Crystal  Space group  Case  Theory  Result
rhombohedral Li₃MoSe₃F₃  #146  -  PBEsol  energy of formation -1.59 eV/atom
tetragonal Cu₉Be₄AuSi₄B₂S₂₀  #82  -  r2SCAN  net moment 0.00 μB/atom
tetragonal CuAlBr₄  #112  -  r²SCAN and r²SCAN+rVV10  largest Pockels coefficient 1.70 pm/V; largest n3r 11.1 pm/V; largest n3r over the permittivity along the field 2.31 pm/V
cubic CoScTe  #216  -  r2SCAN  bulk over shear modulus 1.63; longitudinal sound speed 5.58 km/s; transverse sound speed 3.24 km/s; mean sound speed 3.60 km/s; Debye temperature 407 K; minimum lattice thermal conductivity 0.97 W/(m K)
monoclinic SbAsO₄  #11  -  r²SCAN+rVV10 and r²SCAN  mean longitudinal polar phonon 54 meV
Pd5SbSe2  I4/mmm  -  r²SCAN+rVV10  field gradient Vzz (Sb) 1.90 ×10²¹ V/m²; field gradient's asymmetry (Sb) 0.00; quadrupole coupling size (Sb) 25.0 MHz; highest NQR line (Sb) 7.49 MHz; field gradient Vzz (Se) 2.60 ×10²¹ V/m²; field gradient's asymmetry (Se) 0.00
orthorhombic YBO₂Se  #36  electron carriers  HSE06 with spin–orbit coupling  Seebeck coefficient at 300 K (doping 1e+18 per cm³) -591 μV/K; Seebeck coefficient at 300 K (doping 1e+19 per cm³) -394 μV/K; Seebeck coefficient at 300 K (doping 1e+20 per cm³) -203 μV/K; Seebeck coefficient at 300 K (doping 1e+21 per cm³) -63 μV/K
triclinic CoV₃Sb₂(PO₄)₆  #1  -  r²SCAN+U  field gradient Vzz (Co) 8.31 ×10²¹ V/m²; field gradient's asymmetry (Co) 0.04; quadrupole coupling size (Co) 84.4 MHz; highest NQR line (Co) 18.1 MHz
rhombohedral Tl₄PbCdO₈  #160  -  r2SCAN  plasma frequency 0.35 eV; rms Fermi velocity 1.69 ×10⁵ m/s; resistivity times mean free path 728 ×10⁻¹⁶ Ω m²; lowest plasma frequency 0.32 eV; highest plasma frequency 0.37 eV; resistivity times mean free path along best axis 666 ×10⁻¹⁶ Ω m²
wurtz-kesterite Ag₂CdSnS₄  -  free holes  HSE06 with spin–orbit coupling  highest power factor over relaxation time (with a coefficient of at least 100 microvolt per K, 300 K) 10 ×10¹⁰ W/(m K² s)
tetragonal MgSc₃Ru₂  #123  -  PET-MAD-S 1.6 (machine-learned potential)  energy of formation -0.51 eV/atom
tetragonal NiPd₂Au  #123  u: 4.7, double counting: fixed, kelvin: 600  PBEsol+DMFT at 600 K with U = 4.7 eV and a fixed double counting  magnetic ions' share of the states at the poorer edge of the gap by DMFT, taken as 0 if there is no gap or a wide band sets it 0.00 %